C9H11Cl3N2O5 (P-1) was studied in r²SCAN+rVV10, where its mean electron mass equals 30.00 m_e.
Within r2SCAN, Mg2SiGePSb3 (#1) is found to have a mean electron mass of 0.39 m_e.